Compound & Space group & Theory & Result \\
\hline
MgInSn2 & Cmcm & r²SCAN & quadrupole coupling size (In) 53.0 MHz; highest NQR line (In) 8.46 MHz; field gradient Vzz (Sn) 8.70 ×10²¹ V/m²; field gradient's asymmetry (Sn) 0.48 \\
HS2V & P21/m & r2SCAN+rVV10 & quadrupole coupling size (H) 0.123 MHz; highest NQR line (H) 0.093 MHz \\
MnNaSSe & Pmmn & r²SCAN & quadrupole coupling size (Mn) 23.6 MHz; highest NQR line (Mn) 6.95 MHz; field gradient Vzz (Se) -16.7 ×10²¹ V/m²; field gradient's asymmetry (Se) 0.15; field gradient Vzz (S) -2.37 ×10²¹ V/m²; field gradient's asymmetry (S) 0.37 \\
In4La5Sc4 & I4/m & r²SCAN & quadrupole coupling size (In) 103 MHz; highest NQR line (In) 17.2 MHz \\
MgMoO6Sc2 & P1 & r2SCAN+U & quadrupole coupling size (Mo) 5.65 MHz; highest NQR line (Mo) 1.64 MHz \\
CoLa2SrY & P4/mmm & r²SCAN & quadrupole coupling size (La) 19.1 MHz; highest NQR line (La) 3.90 MHz; field gradient Vzz (Y) -16.0 ×10²¹ V/m²; field gradient's asymmetry (Y) 0.00; field gradient Vzz (Co) -7.21 ×10²¹ V/m²; field gradient's asymmetry (Co) 0.00 \\
CaF6MgNi & P-31c & r2SCAN+U & quadrupole coupling size (Mg) 1.68 MHz; highest NQR line (Mg) 0.504 MHz; field gradient Vzz (Ni) 0.21 ×10²¹ V/m²; field gradient's asymmetry (Ni) 0.00; quadrupole coupling size (Ni) 0.814 MHz; highest NQR line (Ni) 0.407 MHz \\
CaMg4Sn3 & P4/mmm & r²SCAN & quadrupole coupling size (Mg) 0.517 MHz; highest NQR line (Mg) 0.152 MHz \\
Ag6MgS4 & P42/nmc & r²SCAN & quadrupole coupling size (S) 5.52 MHz; highest NQR line (S) 2.85 MHz \\
Sr3Co2Ni4P6 & Immm & r²SCAN & quadrupole coupling size (Ni) 4.54 MHz; highest NQR line (Ni) 2.36 MHz \\
C10H6CuN4NiS4 & P42/mmc & r2SCAN+rVV10 & quadrupole coupling size (Ni) 64.6 MHz; highest NQR line (Ni) 32.6 MHz; field gradient Vzz (N) -4.74 ×10²¹ V/m²; field gradient's asymmetry (N) 0.27; quadrupole coupling size (N) 2.34 MHz; highest NQR line (N) 1.92 MHz \\
C18H16N2S2 & P21/c & r2SCAN+rVV10 & quadrupole coupling size (S) 38.2 MHz; highest NQR line (S) 20.9 MHz \\
AlHf4Sc & C2/m & r²SCAN & quadrupole coupling size (Al) 1.75 MHz; highest NQR line (Al) 0.522 MHz \\
BeGdKSe3 & Cmcm & r2SCAN+rVV10 & quadrupole coupling size (Gd) 257 MHz; highest NQR line (Gd) 130 MHz; field gradient Vzz (Be) -0.39 ×10²¹ V/m²; field gradient's asymmetry (Be) 0.48; quadrupole coupling size (Be) 0.494 MHz; highest NQR line (Be) 0.256 MHz \\
BiGa2AlS6 & C2/c & r²SCAN & quadrupole coupling size (Ga) 37.7 MHz; highest NQR line (Ga) 21.1 MHz; field gradient Vzz (Al) -3.05 ×10²¹ V/m²; field gradient's asymmetry (Al) 0.20; quadrupole coupling size (Al) 10.8 MHz; highest NQR line (Al) 3.21 MHz \\
barium magnesium tantalate & P-3m1 & r²SCAN & quadrupole coupling size (Ta) 243 MHz; highest NQR line (Ta) 52.1 MHz \\
Ga4La2PdRh3 & P-4m2 & r²SCAN & quadrupole coupling size (Pd) 122 MHz; highest NQR line (Pd) 36.7 MHz \\
CuGe2PtSr & I-4m2 & r²SCAN & quadrupole coupling size (Cu) 4.44 MHz; highest NQR line (Cu) 2.22 MHz; field gradient Vzz (Ge) 7.07 ×10²¹ V/m²; field gradient's asymmetry (Ge) 0.13; quadrupole coupling size (Ge) 33.5 MHz; highest NQR line (Ge) 5.58 MHz \\
Ca2RuRhGe2 & P-4m2 & r²SCAN & quadrupole coupling size (Ge) 9.72 MHz; highest NQR line (Ge) 1.62 MHz \\
AlAuMg2 & P63/mmc & r²SCAN & quadrupole coupling size (Al) 16.5 MHz; highest NQR line (Al) 4.94 MHz \\
CaHfNi4Si4 & P4/mmm & r²SCAN & quadrupole coupling size (Hf) 256 MHz; highest NQR line (Hf) 54.9 MHz; field gradient Vzz (Ni) 0.56 ×10²¹ V/m²; field gradient's asymmetry (Ni) 0.72; quadrupole coupling size (Ni) 2.21 MHz; highest NQR line (Ni) 1.20 MHz \\
Ba2NiPt6Si & R-3m & r²SCAN & quadrupole coupling size (Ni) 5.55 MHz; highest NQR line (Ni) 2.78 MHz; field gradient Vzz (Si) -4.72 ×10²¹ V/m²; field gradient's asymmetry (Si) 0.00 \\
Sc4Cu2AuAl & R-3m & r²SCAN & quadrupole coupling size (Al) 2.42 MHz; highest NQR line (Al) 0.726 MHz \\
C9H6BrClO & P21/c & r2SCAN+rVV10 & quadrupole coupling size (Br) 556 MHz; highest NQR line (Br) 278 MHz; field gradient Vzz (Cl) 36.6 ×10²¹ V/m²; field gradient's asymmetry (Cl) 0.02; quadrupole coupling size (Cl) 72.3 MHz; highest NQR line (Cl) 36.2 MHz \\
LiAl(CN2)2 & Pbcn & r²SCAN & quadrupole coupling size (Al) 0.918 MHz; highest NQR line (Al) 0.252 MHz; field gradient Vzz (C) -4.28 ×10²¹ V/m²; field gradient's asymmetry (C) 0.02 \\
HfK2SrTe4 & P2/m & r2SCAN+rVV10 & quadrupole coupling size (Hf) 1133 MHz; highest NQR line (Hf) 242 MHz \\
Ti2PdPtCu2In2 & P-4m2 & r²SCAN & quadrupole coupling size (Pd) 3.03 MHz; highest NQR line (Pd) 0.908 MHz; field gradient Vzz (In) -0.25 ×10²¹ V/m²; quadrupole coupling size (In) 4.73 MHz; highest NQR line (In) 0.784 MHz \\
Ir3NiRu & P21/m & r²SCAN & quadrupole coupling size (Ru) 22.4 MHz; highest NQR line (Ru) 6.57 MHz \\
BiCr2MnO8 & Cmmm & r2SCAN+U & quadrupole coupling size (Mn) 8.84 MHz; highest NQR line (Mn) 2.59 MHz; field gradient Vzz (Cr) -2.82 ×10²¹ V/m²; field gradient's asymmetry (Cr) 0.01; quadrupole coupling size (Cr) 10.2 MHz; highest NQR line (Cr) 5.12 MHz \\
C2H5N3OS & P21/c & r2SCAN+rVV10 & quadrupole coupling size (S) 37.5 MHz; highest NQR line (S) 19.3 MHz \\
HgLiNaO2 & P3m1 & r²SCAN & quadrupole coupling size (Li) 0.420 MHz; highest NQR line (Li) 0.210 MHz \\
eitelite C2MgNa2O6 & - & r²SCAN & quadrupole coupling size (O) 7.85 MHz; highest NQR line (O) 2.08 MHz \\